Computed values

[DFT-r2SCAN] RaBaPb2O6 (space group Imm2, No. 44): magnetic moment = 0.00 μB per formula unit